compound; symmetry; method; result
Sr2Pd6As5; I4/mmm; r2SCAN meta-GGA; bulk modulus B_0 98 GPa
CoIrRu; P3m1; TM; "DOS within ~0.2 eV of E_F 0.975 states/eV per atom; spin polarisation of the electronic states near the Fermi level -5.97 %; max. atomic spin moment m_s 1.726 Bohr magnetons"